Simulation summary

According to PET-OMat-S (machine-learned potential), Ti3RuCd2 [P4/mmm] has a bulk modulus of 112 GPa. At the SevenNet-0 (machine-learned potential) level, IrCu$_5$ [Cmmm, no. 65] shows a bulk modulus of 158 GPa. According to r²SCAN, cubic ScBa2TeO6 [Fm-3m] has a bulk modulus of 143 GPa. At the r²SCAN level, UFeSi [Pnma, no. 62] shows a bulk modulus of 88 GPa. At the r2SCAN+rVV10 level, ZrS$_2$I$_2$ [P-1, no. 2] shows a bulk modulus of 18 GPa.